crystal & symmetry & theory & result \\
\hline
SnZn3O4 & P3m1 & GGA-PBEsol & unit cell volume 105.7 Å³; number of atoms in the cell 8; volume per atom 13.21 Å³ \\
ordered In0.5Al0.5N & #166 & r²SCAN & cell volume (hexagonal axes) 125.1 Å³; number of atoms in the cell 12; volume per atom 10.42 Å³ \\